{"formula": "Bi3InTa4O16", "sg": "P2", "xc": "G0W0 from r2SCAN (with r2SCAN's spin-orbit coupling added)", "calculated least direct gap by G0W0 with spin-orbit coupling [eV]": 4.44, "calculated excess of the least direct gap over the band gap by G0W0 with spin-orbit coupling [eV]": 0.13}